| Compound | Symmetry | Method | Remark | Pugh ratio (K/G) | Longitudinal speed of sound [km/s] | vt [km/s] | Mean acoustic wave velocity [km/s] | T_Debye [K] | κph,min [W/(m K)] |
|---|---|---|---|---|---|---|---|---|---|
| cubic AlF₃ | - | r2SCAN | - | 1.62 | 9.11 | 5.30 | 5.88 | 773 | 2.1 |
| Bi2AlSe2BrCl4 | P-1 | r²SCAN+rVV10 | - | 1.79 | 2.89 | 1.64 | 1.82 | 179 | 0.37 |
| Pt₂RhTe₆ | P3̄1m | r²SCAN+rVV10 | metallic, and in good metals electrons carry most of the heat | 1.62 | 3.40 | 1.98 | 2.19 | 224 | 0.48 |
| S₃SbSr | Pnma | r2SCAN | metallic, and in good metals electrons carry most of the heat | 1.95 | 4.76 | 2.63 | 2.93 | 305 | 0.68 |
| RuSeS | Pmn21 | r2SCAN | - | 1.52 | 6.45 | 3.82 | 4.23 | 491 | 1.2 |
| CNSc₆Zn₂ | Fm3̄m | r2SCAN | metallic, and in good metals electrons carry most of the heat | 1.66 | 6.88 | 3.98 | 4.41 | 506 | 1.2 |
| MgSnBi2 | I-42d | r²SCAN+rVV10 | metallic, and in good metals electrons carry most of the heat | 2.66 | 2.92 | 1.46 | 1.64 | 146 | 0.29 |
| Hf3Pd2AuAl3 | P-62m | r2SCAN | metallic, and in good metals electrons carry most of the heat | 2.81 | 4.57 | 2.25 | 2.52 | 288 | 0.74 |
| BaCr2O7 | C2/c | r2SCAN | - | 1.96 | 3.64 | 2.01 | 2.24 | 264 | 0.67 |
| BaSrSn2 | Cmcm | r2SCAN | metallic, and in good metals electrons carry most of the heat | 1.44 | 3.48 | 2.09 | 2.31 | 206 | 0.38 |
| BGe₂Ru₃Zr₃ | P6̄2m | r2SCAN | metallic, and in good metals electrons carry most of the heat | 1.76 | 6.27 | 3.56 | 3.96 | 474 | 1.2 |
| AlRu₅Ti₄ | P4/mmm | r2SCAN | metallic, and in good metals electrons carry most of the heat | 1.94 | 6.75 | 3.73 | 4.15 | 511 | 1.3 |
| AgGe₂SiSr₂ | Fmmm | r2SCAN | metallic, and in good metals electrons carry most of the heat | 1.36 | 4.70 | 2.87 | 3.17 | 323 | 0.68 |
| Ag₂Sr₆Zn | Fmmm | r2SCAN | - | 1.68 | 3.03 | 1.75 | 1.94 | 172 | 0.32 |
| C₄H₁₂CaO₁₀ | P1̄ | r²SCAN+rVV10 | - | 3.12 | 5.37 | 2.54 | 2.86 | 417 | 1.4 |
| NdAu2Si2 | I4/mmm | r2SCAN | metallic, and in good metals electrons carry most of the heat | 2.20 | 4.36 | 2.32 | 2.59 | 289 | 0.70 |
| phase III KNO₃ | - | r2SCAN | - | 2.07 | 3.66 | 1.99 | 2.22 | 267 | 0.70 |
| La3Ag | Imm2 | r2SCAN | metallic, and in good metals electrons carry most of the heat | 2.60 | 2.77 | 1.40 | 1.57 | 147 | 0.31 |
| Ca₂Mg₇ | R3̄m | r2SCAN | metallic, and in good metals electrons carry most of the heat | 1.35 | 6.17 | 3.77 | 4.16 | 412 | 0.84 |
| CaEu₂O₆Sb | P2₁/c | r2SCAN | metallic, and in good metals electrons carry most of the heat | 2.03 | 5.80 | 3.16 | 3.52 | 439 | 1.2 |
| AsLa₄Se₃ | Pm3̄m | r²SCAN+rVV10 | metallic, and in good metals electrons carry most of the heat | 1.87 | 4.52 | 2.52 | 2.81 | 274 | 0.57 |
| Al₁₂MgZn₃ | P4/mmm | r2SCAN | metallic, and in good metals electrons carry most of the heat | 2.62 | 6.05 | 3.04 | 3.41 | 402 | 1.1 |
| GePd₄Sr₂Zn₃ | P4̄m2 | r2SCAN | metallic, and in good metals electrons carry most of the heat | 5.76 | 3.74 | 1.41 | 1.60 | 176 | 0.50 |
| Pt₂S₆Ti | C2/m | r²SCAN+rVV10 | - | 1.87 | 3.47 | 1.94 | 2.16 | 238 | 0.56 |